First-principles data

barium zirconium vanadium oxide (Ba3ZrV2O9) (C2); r2SCAN+U; Curie-Weiss temperature θ_CW 22 K
Zr2V3Ni intermetallic (R-3m); r2SCAN meta-GGA (remark: With all its spins parallel, the crystal lies 1.5 meV per spin above this order in r2SCAN, which is far less than in the model. So its spins don't follow the model, and none of these values can be relied on); Curie-Weiss temperature θ_CW -68 K